Computed values

1. Mo2WZr (Fm-3m): MACE-MPA-0 (machine-learned potential) volume of the conventional unit cell (Z = 4) 273.7 Å³
2. ScTlLiBr5 (C2/c): r2SCAN+rVV10 volume of the conventional unit cell 969.3 Å³, number of atoms in the cell 32
3. TlSc2P3 (P-6m2): MACE-MPA-0 (machine-learned potential) volume of the conventional unit cell (6 atoms) 125.8 Å³
4. PdRb2H6 (Fm-3m): MACE-MPA-0 (machine-learned potential) volume of the conventional unit cell (Z = 4) 630.9 Å³